DFT results

At the r²SCAN level, Mo3Cr2MnB4 (space group Amm2) shows a unit cell volume of 204.6 Å³, a number of atoms in the cell of 20 and a volume per atom of 10.23 Å³.
According to r²SCAN, orthorhombic LiSrTa2O6F (space group Imma) has a unit cell volume (Z = 4) of 571.6 Å³.
According to r2SCANh, monoclinic CsRb2Hf3Ge3TaO16 (space group Cm) has a unit cell volume (Z = 2) of 1090 Å³.
At the PBE+U level, tetragonal BaLaNi2O5 (space group P4/mmm) shows a unit cell volume of 122.9 Å³ and a number of formula units Z of 1.
At the PBEsol level, tetragonal K2Mg2AsBi (space group P4mm) shows a unit cell volume (Z = 1) of 177.8 Å³ and a volume per atom of 29.63 Å³.
At the r2SCAN+SOC level, monoclinic Hf3MoGa2 (space group P2/m) shows a unit cell volume of 108.4 Å³ and a number of atoms in the cell of 6.
According to vdW-DF2, CuNb2Sb3 (space group P-4m2) has a unit cell volume (6 atoms) of 134.9 Å³.
According to SevenNet-l3i5 (machine-learned potential), orthorhombic InGa2N3 (space group Cmc21) has a unit cell volume of 312.8 Å³ and a number of atoms in the cell of 24.
According to WC, TiO (space group P-62m) has a unit cell volume (Z = 3) of 61.06 Å³.
According to r2SCAN+rVV10, Ba2OSe (space group Pnma) has a unit cell volume (16 atoms) of 508.6 Å³.
According to PET-OMAD-S (machine-learned potential), tetragonal AgInS2 has a unit cell volume (Z = 4) of 382.3 Å³ and a volume per atom of 23.89 Å³.
At the r²SCAN level, monoclinic BaMg2Si2O7 (space group C2/c) shows a unit cell volume of 1264 Å³ and a number of atoms in the cell of 96.
At the PBE+U level, orthorhombic HgCoVO4 (space group Cmcm) shows a unit cell volume of 364.6 Å³ and a number of atoms in the cell of 28.
At the r²SCAN level, monoclinic Sc4Mg3Si2 (space group P2/m) shows a unit cell volume (9 atoms) of 191.6 Å³.
According to r²SCAN, tetragonal NpNBr (space group P4/nmm) has a unit cell volume (6 atoms) of 128.3 Å³ and a volume per atom of 21.38 Å³.
At the HISS level, B2 ScZn shows a unit cell volume of 37.51 Å³ and a number of formula units Z of 1.